PdPtZn (Cmcm) was studied in r²SCAN, where its states at the Fermi level per eV per atom of its element (Pd 4d) equals 0.41, its states at the Fermi level per eV per atom of its element (Pt 5d) equals 0.45 and its states at the Fermi level per eV per atom of its element (Zn 3d) equals 0.010.

Within r²SCAN, Ba2Pt5P (I4mm) is found to have a states at the Fermi level per eV per atom of its element (Ba 5d) of 0.089, a states at the Fermi level per eV per atom of its element (Pt 5d) of 0.18 and a states at the Fermi level per eV per atom of its element (P 3p) of 0.14.

Ba3AuAs (C2/m) was studied in r²SCAN+rVV10, where its states at the Fermi level per eV per atom of its element (Ba 5d) equals 0.64, its states at the Fermi level per eV per atom of its element (Au 5d) equals 0.022, its states at the Fermi level per eV per atom of its element (As 4s) equals 0.016 and its states at the Fermi level per eV per atom of its element (As 4p) equals 0.25.

Within r²SCAN, tetragonal Ca2AgGe2 (P4/mbm) is found to have a states at the Fermi level per eV per atom of its element (Ca 3d) of 0.33, a states at the Fermi level per eV per atom of its element (Ag 4d) of 0.095, a states at the Fermi level per eV per atom of its element (Ge 4s) of 0.024 and a states at the Fermi level per eV per atom of its element (Ge 4p) of 0.56.

monoclinic Sr3Mg7Zn4 (C2/m) was studied in r²SCAN, where its states at the Fermi level per eV per atom of its element (Sr 4d) equals 1.04 and its states at the Fermi level per eV per atom of its element (Zn 3d) equals 0.005.

Within r²SCAN, Zr3Ru2Pd (P4/mmm) is found to have a states at the Fermi level per eV per atom of its element (Zr 4d) of 0.79, a states at the Fermi level per eV per atom of its element (Ru 4d) of 0.43 and a states at the Fermi level per eV per atom of its element (Pd 4d) of 0.43.

tetragonal La2Co3CuGe4 (P-4m2) was studied in r²SCAN, where its states at the Fermi level per eV per atom of its element (La 5d) equals 0.47, its states at the Fermi level per eV per atom of its element (La 4f) equals 0.076, its states at the Fermi level per eV per atom of its element (Co 3d) equals 0.78, its states at the Fermi level per eV per atom of its element (Cu 3d) equals 0.11, its states at the Fermi level per eV per atom of its element (Ge 4s) equals 0.027 and its states at the Fermi level per eV per atom of its element (Ge 4p) equals 0.23.

Within r²SCAN, tetragonal La2YAg5 (I4/mmm) is found to have a states at the Fermi level per eV per atom of its element (La 5d) of 1.28, a states at the Fermi level per eV per atom of its element (La 4f) of 0.14, a states at the Fermi level per eV per atom of its element (Y 4d) of 1.77 and a states at the Fermi level per eV per atom of its element (Ag 4d) of 0.061.

orthorhombic SrCaPt2Ga4 (Amm2) was studied in r²SCAN, where its states at the Fermi level per eV per atom of its element (Sr 4d) equals 0.37, its states at the Fermi level per eV per atom of its element (Ca 3d) equals 0.31, its states at the Fermi level per eV per atom of its element (Pt 5d) equals 0.20, its states at the Fermi level per eV per atom of its element (Ga 4s) equals 0.051 and its states at the Fermi level per eV per atom of its element (Ga 4p) equals 0.42.

Hf2Rh5Pt (Pbam) was studied in r²SCAN, where its states at the Fermi level per eV per atom of its element (Hf 5d) equals 0.34, its states at the Fermi level per eV per atom of its element (Rh 4d) equals 0.60 and its states at the Fermi level per eV per atom of its element (Pt 5d) equals 0.31.

Within r²SCAN+rVV10, KAmSe4 (P4/nbm) is found to have a states at the Fermi level per eV per atom of its element (Am 6d) of 0.081, a states at the Fermi level per eV per atom of its element (Am 5f) of 1.27 and a states at the Fermi level per eV per atom of its element (Se 4p) of 0.14.

Within r²SCAN, orthorhombic Sc2PdSi3 (Fmmm) is found to have a states at the Fermi level per eV per atom of its element (Sc 3d) of 0.86, a states at the Fermi level per eV per atom of its element (Pd 4d) of 0.18 and a states at the Fermi level per eV per atom of its element (Si 3p) of 0.16.

orthorhombic ZrCo6Ge6 (Immm) was studied in r²SCAN, where its states at the Fermi level per eV per atom of its element (Zr 4d) equals 1.15, its states at the Fermi level per eV per atom of its element (Co 3d) equals 0.73, its states at the Fermi level per eV per atom of its element (Ge 4s) equals 0.043 and its states at the Fermi level per eV per atom of its element (Ge 4p) equals 0.19.

Within r²SCAN, rhombohedral Ag6(AsF6)F6 (R-3) is found to have a states at the Fermi level per eV per atom of its element (Ag 4d) of 0.78, a states at the Fermi level per eV per atom of its element (As 4s) of 0.004, a states at the Fermi level per eV per atom of its element (As 4p) of 0.004 and a states at the Fermi level per eV per atom of its element (F 2p) of 0.15.

monoclinic Mg4Ag3Zn2 (C2/m) was studied in r²SCAN, where its states at the Fermi level per eV per atom of its element (Ag 4d) equals 0.024 and its states at the Fermi level per eV per atom of its element (Zn 3d) equals 0.003.

TiMn4Pt15 (P4/mmm) was studied in r²SCAN, where its states at the Fermi level per eV per atom of its element (Ti 3d) equals 0.46, its states at the Fermi level per eV per atom of its element (Mn 3d) equals 0.18 and its states at the Fermi level per eV per atom of its element (Pt 5d) equals 0.76.

Within r²SCAN, tetragonal MgFeRh4Ga2 (P4/mmm) is found to have a states at the Fermi level per eV per atom of its element (Fe 3d) of 0.21, a states at the Fermi level per eV per atom of its element (Rh 4d) of 0.16, a states at the Fermi level per eV per atom of its element (Ga 4s) of 0.025 and a states at the Fermi level per eV per atom of its element (Ga 4p) of 0.10.

NiIr2 (C2/m) was studied in r²SCAN, where its states at the Fermi level per eV per atom of its element (Ni 3d) equals 1.38 and its states at the Fermi level per eV per atom of its element (Ir 5d) equals 1.07.

Within r²SCAN, orthorhombic CoAl2 (Fddd) is found to have a states at the Fermi level per eV per atom of its element (Co 3d) of 0.87 and a states at the Fermi level per eV per atom of its element (Al 3p) of 0.24.

Within r²SCAN, tetragonal BaMg6Sn2 (P4/mmm) is found to have a states at the Fermi level per eV per atom of its element (Ba 5d) of 0.31, a states at the Fermi level per eV per atom of its element (Sn 5s) of 0.033 and a states at the Fermi level per eV per atom of its element (Sn 5p) of 0.30.

BaMg2Ag2 (I4/mmm) was studied in r²SCAN, where its states at the Fermi level per eV per atom of its element (Ba 5d) equals 0.73 and its states at the Fermi level per eV per atom of its element (Ag 4d) equals 0.023.

orthorhombic ZrAu4In (Cmmm) was studied in r²SCAN, where its states at the Fermi level per eV per atom of its element (Zr 4d) equals 0.45, its states at the Fermi level per eV per atom of its element (Au 5d) equals 0.041, its states at the Fermi level per eV per atom of its element (In 5s) equals 0.061 and its states at the Fermi level per eV per atom of its element (In 5p) equals 0.10.

monoclinic W2Pd3Pt4 (C2/m) was studied in r²SCAN, where its states at the Fermi level per eV per atom of its element (W 5d) equals 0.68, its states at the Fermi level per eV per atom of its element (Pd 4d) equals 0.24 and its states at the Fermi level per eV per atom of its element (Pt 5d) equals 0.27.

tetragonal TaNb2Zn (P4mm) was studied in r²SCAN, where its states at the Fermi level per eV per atom of its element (Ta 5d) equals 0.89, its states at the Fermi level per eV per atom of its element (Nb 4d) equals 0.86 and its states at the Fermi level per eV per atom of its element (Zn 3d) equals 0.019.